DFT results

With PBE+D3(BJ), we obtain for WMoS3Te in P3m1 a unit cell volume (6 atoms) of 113.1 Å³.
With r2SCAN meta-GGA, we obtain for LiSn in P62 a unit cell volume (Z = 6) of 286.0 Å³.
With r2SCAN meta-GGA, we obtain for Ca6AgAuIn4 in I4/mmm a conventional cell volume (Z = 2) of 645.2 Å³ and a volume per atom of 26.88 Å³.
Calculations on Li4CuNF2 in Immm with PET-MAD-S 1.6 (machine-learned potential) yield a unit-cell volume of 189.7 Å³ and a number of atoms in the cell of 16.
With r²SCAN+U, we obtain for Ca2VO3 in Immm a conventional cell volume of 148.2 Å³ and a number of atoms in the cell of 12.
Calculations on fcc aluminum with DFT (PBE) yield a unit-cell volume (4 atoms) of 65.86 Å³.
Calculations on Au2CuAg2Sn in R3m with PET-MAD-S 1.6 (machine-learned potential) yield a volume of the conventional unit cell (hexagonal axes) of 373.0 Å³ and a number of formula units Z of 3.
With r2SCAN meta-GGA, we obtain for Sn4AsSe3 in R-3m a unit cell volume (hexagonal axes, 24 atoms) of 629.5 Å³ and a volume per atom of 26.23 Å³.
With MACE-MPA-0 (machine-learned potential), we obtain for α-LaS2 in P21/c a cell volume of 279.5 Å³ and a number of atoms in the cell of 12.
With r2SCAN meta-GGA, we obtain for Ti2PdAl3 in R-3m a conventional cell volume (hexagonal axes) of 283.7 Å³, a number of formula units Z of 3 and a volume per atom of 15.76 Å³.
With Stillinger-Weber (force field), we obtain for ZnHgSeTe in Pmm2 a cell volume V of 112.0 Å³ and a number of formula units Z of 1.
With optB88-vdW, we obtain for tungsten carbide in Fm-3m a unit-cell volume (8 atoms) of 85.34 Å³.
Calculations on Ni21OsO22 in P-1 with r²SCAN+U yield a cell volume V of 406.6 Å³ and a number of atoms in the cell of 44.
With BEEF-vdW, we obtain for B19 TiPd in Pmma a unit cell volume of 63.63 Å³ and a number of formula units Z of 2.
With rev-vdW-DF2, we obtain for Ni2Al3 in I4/mmm a cell volume of 126.8 Å³ and a number of atoms in the cell of 10.
Calculations on Ga4P3As in P-4m2 with DFT (PBE) yield a unit cell volume of 172.2 Å³ and a number of atoms in the cell of 8.